Crystal	Space group	Case	Functional	Tensile surface stress τ averaged over in-plane directions [N/m]
BeSe	P42/mnm	(001) surface, ending in BeSe over BeSe	r2SCAN meta-GGA	0.1